When the Li_Sr defect in cubic perovskite SrSiO₃ is calculated with DD-RSH-CAM (remark: further charges may be stable), the transition level above valence band (+1/-1) is 1.20 eV and the transition level below conduction band (+1/-1) is 4.93 eV.

We ran r2SCAN meta-GGA on Sr₂CmOsO₆ (space group P2₁/c) and found that its site moments (Cm) is 6.23 μB and its site moments (Os) is -1.36 μB.

When PdGeS₂Se (space group C2/m) is calculated with r2SCAN+rVV10, the lattice constant a is 14.32 Å, the lattice constant b is 3.503 Å, the lattice constant c is 9.364 Å, the density is 4.777 g/cm³, the mean distance to the nearest neighbour is 2.284 Å and the β of the conventional cell is 107.5 °.

We ran HSE06 hybrid DFT on Rb₂KWS₄ (space group I4̄2m) and found that its calculated band gap is 0.00 eV.

When NaCeMnWO₆ (space group R3m) is calculated with r2SCAN+U, the energy above hull is 98 meV/atom and the density is 6.40 g/cm³.

We ran r2SCAN meta-GGA on NiSbTe (space group P2₁/c) and found that its unscreened plasma energy of free electrons is 3.96 eV, its least unscreened plasma energy over polarisations is 3.52 eV, its lowest plasmon is 17.47 eV, its sunlight absorbed by an opaque piece is 42 %, its daylight through a 10 nm film is 18 % and its width of hyperbolic range is 0.00 eV.

We ran the study of a defect (r2SCAN, against HSE06's band edges) on the Co_In defect in bixbyite In₂O₃ and found that its defect's formation energy in mid-gap, under the growth that favours it is 0.79 eV.

We ran HISS on Zr₅RhZn₄ (110) (space group P4/mmm) (film 9.4 angstroms in thickness) and found that its density of states within about 0.2 eV of the Fermi level is 0.563 states/eV per atom.

We ran r2SCAN+rVV10 on Ca₂LaIr (space group Cmcm) and found that its nearest neighbours (La–Ir) is 2.72 Å and its nearest neighbours (Ca–Ir) is 3.05 Å.

When NaMnSb (space group P4/nmm) is calculated with r2SCAN meta-GGA (remark: not the ground state), the lowest optical phonon at the zone centre (negative if imaginary) is 63.09 cm⁻¹.

We ran r2SCANh on Al₂BAs₃ (space group I4̄m2) (at p = 8 GPa) and found that its calculated band gap is 1.50 eV.

We ran MGGAC on ZrMoS2Te2 (space group Cm) and found that its density of states within about 0.2 eV of the Fermi level is 0.603 states/eV per atom.

We ran r2SCAN+U and HSE06 on Sr₂DyMoO₆ (space group P2₁/c) and found that its static dielectric constant is 27.2.

We ran HSE06 hybrid DFT on Cs2AgAuTiS4 (space group C222) and found that its calculated smallest direct gap is 2.844 eV.

We ran r2SCAN+U on YMnAlO₅ (space group Pbam) (300 K) and found that its lattice thermal conductivity is 15 W/(m K), its isotopically pure lattice thermal conductivity is 15 W/(m K), its lattice thermal conductivity in 100 nm grains is 8.2 W/(m K), its lattice thermal diffusivity is 5.4 mm²/s, its isochoric heat capacity is 2.77 MJ/(m³ K) and its heat capacity weighted anharmonic linewidth percent of frequency is 1.0.

We ran r2SCAN+rVV10 on CsRbZnI₄ (space group P2₁/m) and found that its electrons per atom (filled shells, Cs 5p) is 6.0, its band centre from the valence band top (filled shells, Cs 5p) is -7.46 eV, its electrons per atom (filled shells, Rb 4p) is 6.0, its band centre from the valence band top (filled shells, Rb 4p) is -9.96 eV, its electrons per atom (filled shells, Zn 3d) is 10 and its band centre from the valence band top (filled shells, Zn 3d) is -6.02 eV.